{"compound": "Hf3W2", "space_group": "R-3m", "system": "on the lattice of Ta3W2", "method": "DFT-HSE06", "remark": "without LO-TO splitting", "highest phonon wavenumber at q = 0 (without LO–TO splitting) [cm⁻¹]": 218}
{"compound": "NaInS2", "space_group": "#166", "method": "DFT-r2SCAN", "mean atoms-in-molecules (AIM) basin volume for Na [Å^3]": 9.3, "mean atoms-in-molecules (AIM) basin volume for In [Å^3]": 15.0, "mean atoms-in-molecules (AIM) basin volume for S [Å^3]": 29.8}
{"compound": "CeHICl", "space_group": "#186", "method": "r²SCAN+rVV10", "shortest Ce–H bond length [angstrom]": 2.35, "shortest Ce–Cl bond length [angstrom]": 2.90, "shortest H–I bond length [angstrom]": 3.19}
{"compound": "ordered Mg0.5Hg0.5Se", "space_group": "#31", "method": "r²SCAN+rVV10 shifted to the HSE06 gap", "computed excess of the optical onset over the energy gap [eV]": 0.13, "absorption threshold for vertical transitions at α = 10 μm⁻¹ [eV]": 2.37, "direct optical absorption coefficient α at λ = 589 nm [per μm]": 6.9, "ideal solar cell efficiency for a 0.5 μm thick absorber with direct absorption only [%]": 29.2}
{"compound": "Sc4FeSb", "space_group": "#15", "method": "DFT-r2SCAN", "normalized volume derivative of the magnetic moment, (V/M)(dM/dV)": 0.43, "K [GPa]": 63.6}
{"compound": "CsCu3S3", "space_group": "Pm-3n", "method": "DFT-r2SCAN", "crystal density [g cm⁻³]": 5.03, "formation energy with respect to competing phases [meV per atom]": -18, "atomisation energy per atom [eV atom⁻¹]": 3.64, "D(EF) [per eV per atom]": 0.64}
{"compound": "PbGe2Si5", "space_group": "Cm", "method": "DFT-PBEsol", "remark": "without LO-TO splitting", "highest phonon wavenumber at q = 0 (without LO–TO splitting) [cm⁻¹]": 490}
{"compound": "Sr2ScInS5", "space_group": "#36", "system": "positive charge carriers (holes)", "method": "HSE06 + SOC", "S (900 K, doping 1e+18 cm⁻³) [μV/K]": 700, "S (900 K, doping 1e+19 cm⁻³) [μV/K]": 503, "S (900 K, doping 1e+20 cm⁻³) [μV/K]": 310, "S (900 K, doping 1e+21 cm⁻³) [μV/K]": 147}
{"compound": "La6RhIn3", "space_group": "#58", "method": "DFT-r2SCAN", "La 5d partial density of states at the Fermi level per eV per La atom": 0.79, "La 4f partial density of states at the Fermi level per eV per La atom": 0.11, "Rh 4d partial density of states at the Fermi level per eV per Rh atom": 0.21, "In 5s partial density of states at the Fermi level per eV per In atom": 0.018, "In 5p partial density of states at the Fermi level per eV per In atom": 0.56}
{"compound": "kesterite Cu2ZnSiTe4", "method": "r²SCAN+rVV10", "crystal density [g cm⁻³]": 5.80, "formation energy with respect to competing phases [meV per atom]": 8, "atomisation energy per atom [eV atom⁻¹]": 3.31, "observed": "Cu2ZnSiTe4 (stannite, I-42m): density = 5.77 g/cm³ (300 K, X-ray)"}
{"compound": "chalcopyrite-type ZnGeP2", "method": "DFT-r2SCAN", "remark": "signs depend on the cell's orientation", "linear EO (Pockels) coefficient r63 [pm/V]": -2.61, "linear EO (Pockels) coefficient r41 [pm/V]": -2.59}
{"compound": "Mg3Sc4Rh", "space_group": "P4/mmm", "method": "SevenNet-0 (machine-learned potential)", "remark": "doubtful: it relaxed to a cell whose proportions differ from the given one's by over 8%", "atomic volume [Å3/atom]": 21.5}
{"compound": "A-site-ordered perovskite PrCu3Ru4O12", "method": "DFT-r2SCAN", "atomic volume [Å3/atom]": 10.4}
{"compound": "amorphous In0.61Zn0.24W0.15O1.605", "method": "r²SCAN+rVV10", "remark": "a learned potential made the glass; this method failed its lab check; its conductivities tend to be low", "Allen-Feldman thermal conductivity at 100 K [W m⁻¹ K⁻¹]": 0.427, "Allen-Feldman thermal conductivity at 150 K [W m⁻¹ K⁻¹]": 0.552, "Allen-Feldman thermal conductivity at 200 K [W m⁻¹ K⁻¹]": 0.637, "Allen-Feldman thermal conductivity at 250 K [W m⁻¹ K⁻¹]": 0.694, "Allen-Feldman thermal conductivity at 400 K [W m⁻¹ K⁻¹]": 0.782, "Allen-Feldman thermal conductivity at 500 K [W m⁻¹ K⁻¹]": 0.808}
{"compound": "VSiF6", "space_group": "R-3", "method": "r²SCAN+U shifted to the HSE06 gap", "absorption threshold for vertical transitions at α = 1 μm⁻¹ [eV]": 5.23, "computed excess of the optical onset over the energy gap [eV]": 0.21, "absorption threshold for vertical transitions at α = 10 μm⁻¹ [eV]": 10.15, "direct optical absorption coefficient α at λ = 589 nm [per μm]": 0.00, "ideal solar cell efficiency for a 0.5 μm thick absorber with direct absorption only [%]": 0.0}
{"compound": "NiH6I2", "space_group": "C2/m", "method": "r²SCAN+rVV10", "NN H–H separation [angstrom]": 0.75, "shortest Ni–I bond length [angstrom]": 2.49}
{"compound": "alpha-Sn2P2O7", "method": "DFT-r2SCAN", "stiffness coefficient c46 [GPa]": 0.3}
{"compound": "rock-salt LiBr", "space_group": "#225", "method": "HSEsol", "remark": "of the electrons alone, at long wavelengths", "index of refraction": 1.83, "birefringence Δn": 0.000, "observed": "refractive index = 1.783 (cubic, single crystal, at 589 nm, 298 K)"}
{"compound": "BaZnSbI", "space_group": "#166", "method": "DFT-HSE06", "computed Eg [eV]": 0.37}
{"compound": "Li2Sr8B20O36(B2O5)(OH)2", "space_group": "P-1", "method": "DFT-r2SCAN", "ΔHf [eV atom⁻¹]": -2.79}
{"compound": "Rh2TiAl", "space_group": "I4/mmm", "method": "DFT-r2SCAN", "Rh 4d partial density of states at the Fermi level per eV per Rh atom": 0.29, "Ti 3d partial density of states at the Fermi level per eV per Ti atom": 0.43, "Al 3p partial density of states at the Fermi level per eV per Al atom": 0.17}
{"compound": "Ba6Sb3O2", "space_group": "#139", "method": "r²SCAN+rVV10", "remark": "metallic, and in good metals electrons carry most of the heat", "bulk modulus divided by modulus of rigidity": 2.38, "longitudinal wave speed cL [km s⁻¹]": 3.31, "transverse acoustic velocity [km s⁻¹]": 1.72, "vm [km s⁻¹]": 1.92, "TD [K]": 174, "κL,min [W m⁻¹ K⁻¹]": 0.35}
{"compound": "ScSbSe3", "space_group": "P21/m", "system": "self-trapped hole", "method": "r²SCAN+rVV10", "remark": "no self-trapped carrier was found", "energy gain upon self-trapping [eV]": 0.00}
{"compound": "CoNb6", "space_group": "#139", "system": "+0.75% uniaxial strain along [001]", "method": "DFT-r2SCAN", "a-axis length [angstrom]": 3.242, "unit-cell parameter c [angstrom]": 22.48, "crystal density [g cm⁻³]": 8.665, "⟨dNN⟩ [angstrom]": 2.772, "shortest bond length from Co to its first coordination sphere [angstrom]": 2.715, "distance from cobalt to the furthest atom in its first coordination sphere [angstrom]": 2.715}